Q: What does r2SCAN+rVV10 give for LuScTe2BrCl (Pmm2) (-3% (001) biaxial strain)?
A: The cell volume per atom is 29.7 A^3/atom.

Task: estimate the PET-OMAD-S (machine-learned potential) result for Sn4Hg2S3Te3 (Pm) (at 2 GPa).
Answer: cell volume per atom 27.4 A^3/atom